According to r2SCAN meta-GGA, Cu12GeZn3 in P4/mmm has a field gradient Vzz (Ge) of 0.90 ×10²¹ V/m², a field gradient's asymmetry (Ge) of 0.00, a quadrupole coupling size (Ge) of 4.27 MHz and a highest NQR line (Ge) of 0.712 MHz.
At the r2SCAN meta-GGA level, FeB2 in P63/mmc shows a reflectance (450 nm) of 49 %, a reflectance (550 nm) of 47 %, a reflectance (633 nm) of 47 % and a reflectance (650 nm) of 48 %.
According to r2SCAN+rVV10, I4/mmm TiH2(101) on Fdd2 Ag2O3(010) (remark: this method failed a lab check: work of separation) has a work of separation of 8.81 J/m².
According to r2SCAN+rVV10, KTlCd2Cl6 in C2/c has a band centre from the valence band top (filled shells, Cd 4d) of -7.25 eV, an electrons per atom (filled shells, Cl 3p) of 5.6 and a band centre from the valence band top (filled shells, Cl 3p) of -1.92 eV.